DFT results

Li3Co2Hf3 [P-62m, hexagonal] by SevenNet-0 (machine-learned potential) (remark: doubtful: it relaxed to a cell whose proportions differ from the given one's by over 8%) => unit cell volume (Z = 1) 135.2 Å³
Cu3Ti [Pm-3m, cubic] by MACE-MPA-0 (machine-learned potential) => volume of the unit cell 53.33 Å³, number of formula units Z 1
C9H5FN2O3 [P21/c, monoclinic] by r²SCAN+rVV10 => cell volume V (Z = 4) 808.0 Å³
InScN2 [R-3m, rhombohedral] by DFT-PBE => cell volume (hexagonal axes) 148.6 Å³, number of formula units Z 3, volume per atom 12.39 Å³
AsSe [Fm-3m] by DFT-PBEsol => unit-cell volume 172.7 Å³, number of formula units Z 4
YReNSeF2 [P-1] by r²SCAN+rVV10 => unit cell volume 787.7 Å³, number of formula units Z 8
TeAsBr [P3m1] by rev-vdW-DF2 => unit cell volume 86.04 Å³, number of atoms in the cell 3
Ni2PdIrGe2 [P4mm, tetragonal] by DFT (r2SCAN) => cell volume V 79.44 Å³, number of atoms in the cell 6
VFeCuO5 [C2/c, monoclinic] by DFT (r2SCAN) => conventional cell volume (32 atoms) 385.9 Å³
Re4LaB4 [P42/n, tetragonal] by DFT (r2SCAN) => cell volume V 237.4 Å³, number of atoms in the cell 18, volume per atom 13.19 Å³
AgAu3 [Pmm2, orthorhombic] by HISS => volume of the conventional unit cell (Z = 1) 70.18 Å³, volume per atom 17.54 Å³
NbMo3S6Se2 [P3m1] by PBE+D3(BJ) => cell volume 217.6 Å³, number of formula units Z 1
InPd6Sb [P4/mmm, tetragonal] by DFT-PBEsol => unit cell volume 125.6 Å³, number of formula units Z 1
NbAu3S2Te2 [Cmm2, orthorhombic] by PET-OMat-S (machine-learned potential) (remark: doubtful: it relaxed to a cell whose proportions differ from the given one's by over 8%) => volume of the conventional unit cell (16 atoms) 428.7 Å³
Ta6Hf10C15 [Im-3m, cubic] by DFT (r2SCAN) => unit cell volume (62 atoms) 760.1 Å³
InSbTe2 [C2/m, monoclinic] by SOGGA => conventional cell volume 568.7 Å³, number of atoms in the cell 16
Pb2Ca [Pnma, orthorhombic] by hybrid DFT (HSE06) => unit cell volume 750.5 Å³, number of formula units Z 8
Si2CP4 [Aea2] by DFT-PBEsol => volume of the conventional unit cell 552.2 Å³, number of atoms in the cell 28
HfTlAg3S4 [P-43m, cubic] by PET-OMAD-S (machine-learned potential) => unit cell volume (9 atoms) 234.9 Å³, volume per atom 26.09 Å³
Co [Fm-3m, cubic] by EAM (force field) => unit cell volume (4 atoms) 45.28 Å³, volume per atom 11.32 Å³
AlOsRu6Zr6 [R-3, rhombohedral] by DFT (r2SCAN) => volume of the unit cell (hexagonal axes, 42 atoms) 706.4 Å³
ordered Ga0.75Al0.25Sb [P3m1, trigonal] by MACE-MPA-0 (machine-learned potential) => cell volume V (8 atoms) 238.2 Å³
Ag2CuSn [P-6m2] by DFT-PBE => cell volume V 75.49 Å³, number of atoms in the cell 4, volume per atom 18.87 Å³
SnSc2BaO6 [P4/mmm, tetragonal] by DFT-PBEsol => cell volume 134.9 Å³, number of formula units Z 1